First-principles data

Q: What does DFT-r2SCAN give for Nb3CB2 [Amm2, no. 38]?
A: The volume of the unit cell is 291.4 Å³ and the number of formula units Z is 4.